Calculated properties

When TiSnS₄ in #115 (SL with (m, n) = (2, 2)) is calculated with LDA (remark: doubtful: it includes the strain energy of another functional's geometry), the energy of formation is -0.92 eV per atom. When NaLiCa₂AsP in #6 is calculated with LDA (remark: doubtful: it includes the strain energy of another functional's geometry), the energy of formation is -0.93 eV per atom. We ran r2SCAN on Ni₃Ir in #44 and found that its energy of formation is 0.04 eV per atom. When AgIr₂CuAl₄ in #99 is calculated with r2SCAN+D3(BJ), the energy of formation is -0.57 eV per atom.